Au₅Cu₆Pd in Immm, no. 71 by r2SCAN → E_f -0.09 eV per atom
CrMn₃MgO₈ in C2/m, no. 12 by r2SCAN+U → 300 K effective density of valence-band states NV 6e+19 cm^-3, splitting between the top valence band and the next same-spin band 1.66 eV, splitting between the highest spin-up and highest spin-down valence states 1.37 eV
LaSn2Se4 in Cmcm by r2SCAN+rVV10 → average interband contribution to Im(ε) in the 800–2500 nm range 3.9
BiBaLi in P6₃/mmc, no. 194, at a temperature of 300 K by r2SCAN+rVV10 → lattice thermal conductivity along the a axis 3.4 W/m·K, lattice thermal conductivity along [010] 3.4 W/m·K, κph ∥ c 2.7 W/m·K
zinc pyroarsenate in C2/c, no. 15 by r2SCAN+rVV10 → shear modulus G 38 GPa, Young's modulus 98 GPa
ZrPdB in Pnma by r2SCAN → magnetization M 0.00 Bohr magnetons per atom
Pt₂Ta in I4/mmm, no. 139 by RPA@r2SCAN → E_f -0.80 eV per atom
La₄CaSe₅ in I4/m, no. 87 by r2SCAN+rVV10 → shear modulus G 36.3 GPa, Young's modulus 93.0 GPa, Poisson ratio 0.28, density ρ 5.95 g/cc, hydrostatic bulk modulus 71.2 GPa, universal anisotropy index (5G_V/GR + KV/KR − 6) 2.5